{"compound": "cubic TaZrMo4", "space_group": "F-43m", "method": "PBEsol+DMFT", "electronic specific heat coefficient [mJ/(mol K²)]": 9.150}
{"compound": "a-Co0.55Fe0.22B0.15Ga0.08", "method": "r2SCAN", "remark": "a learned potential made the glass", "vibrational entropy at 300 K [k_B per atom]": 3.27, "zero-point energy per atom [meV atom⁻¹]": 44.0}